First-principles data

Calculations on monoclinic Mg$_{2}$Zn$_{2}$S$_{3}$Se [Pm] (ε = +1.6% along [010], all other strain components zero) with r2SCAN yield a mean distance to the closest neighbouring atom of 2.389 angstrom, a d$_{min}$(Se–first shell) of 2.461 angstrom and a distance from Se to its farthest first-shell neighbor of 2.568 angstrom.

Calculations on alpha-WCl$_{6}$ (+2.25% [1-100]/[11-20] shear strain) with HSE06+D3 yield a mean distance to the closest neighbouring atom of 2.280 angstrom, a d$_{min}$(Cl–first shell) of 2.279 angstrom and a distance from Cl to its farthest first-shell neighbor of 2.280 angstrom.

Calculations on monoclinic InGa$_{3}$As$_{3}$Sb [Pm] (keeping the InGa$_{3}$P$_{3}$Sb lattice) with r2SCAN yield a mean distance to the closest neighbouring atom of 2.440 angstrom and a mean distance between the arsenic site and the 4 closest atoms of 2.464 angstrom.

Calculations on tetragonal BaCuSi (100) [P4/nmm] (film 4.2 angstroms in thickness) with r2SCAN yield a mean distance to the closest neighbouring atom of 2.590 angstrom, a slab thickness d between the centres of the outermost atoms of 2.379 angstrom and a shortest interatomic distance of 2.285 angstrom.

Calculations on trigonal SrZnCdF$_{6}$ [P312] (under biaxial strain of +2% in the (0001) plane, other dimensions fixed) with r2SCAN yield a mean distance to the closest neighbouring atom of 2.127 angstrom, a d$_{min}$(F–first shell) of 2.059 angstrom and a distance from F to its farthest first-shell neighbor of 2.484 angstrom.

Calculations on rhombohedral Sc$_{2}$FeCo$_{3}$ [R-3m] (under biaxial strain of +1.6% in the (0001) plane, other dimensions fixed) with PBEsol yield a mean distance to the closest neighbouring atom of 2.504 angstrom, a d$_{min}$(Fe–first shell) of 2.379 angstrom and a distance from Fe to its farthest first-shell neighbor of 2.379 angstrom.

Calculations on rhombohedral PbHg$_{4}$S$_{4}$Se [R3m] (keeping the CdHg$_{4}$S$_{4}$Se lattice) with r2SCAN yield a mean distance to the closest neighbouring atom of 2.560 angstrom and a mean distance between the lead site and the 4 closest atoms of 2.861 angstrom.

With r2SCAN, we obtain for tetragonal W$_{3}$Cr$_{2}$ (110) [P4/mmm] (film 6.4 angstroms in thickness) a mean distance to the closest neighbouring atom of 2.558 angstrom, a slab thickness d between the centres of the outermost atoms of 4.390 angstrom and a shortest interatomic distance of 2.507 angstrom.

Calculations on Sn3SeSTe [C2/c] (cell parameters taken from Pb3SeSTe) with r2SCAN yield a mean distance to the closest neighbouring atom of 2.923 angstrom and a mean distance between the tin site and the 6 closest atoms of 3.130 angstrom.

With r2SCAN, we obtain for rhombohedral In$_{3}$Ga$_{2}$P$_{4}$Sb [R3m] (under biaxial strain of +1.6% in the (0001) plane, other dimensions fixed) a mean distance to the closest neighbouring atom of 2.499 angstrom, a d$_{min}$(Ga–first shell) of 2.380 angstrom and a distance from Ga to its farthest first-shell neighbor of 2.519 angstrom.

Calculations on monoclinic SrLaO$_{4}$ (010) [Cm] (film 8.1 angstroms in thickness) with r2SCAN yield a mean distance to the closest neighbouring atom of 1.976 angstrom, a slab thickness d between the centres of the outermost atoms of 6.211 angstrom and a shortest interatomic distance of 1.345 angstrom.

With PBEsol, we obtain for Sr3CaSe4 [Pm-3m] (+1.12% shear strain between [110] and [001]) a mean distance to the closest neighbouring atom of 3.066 angstrom, a d$_{min}$(Sr–first shell) of 3.066 angstrom and a distance from Sr to its farthest first-shell neighbor of 3.066 angstrom.